Computed values

| formula | symmetry | method | result |
|---|---|---|---|
| HgZn$_{5}$Sc$_{2}$ | Amm2 | r2SCAN meta-GGA | unit cell volume 273.9 Å³; number of formula units Z 2 |
| Lu5CdSc5SiO18 | Pc | r2SCAN0 | unit cell volume 745.2 Å³; number of atoms in the cell 60; volume per atom 12.42 Å³ |